Within WC, PdNi3 in Cmmm (remark: another spin order may be lower) is found to have a M_tot per f.u. of 2.25 Bohr magnetons.
RaBrCl in Pnma was studied in r2SCAN+rVV10, where its M_tot per f.u. equals 0.00 Bohr magnetons.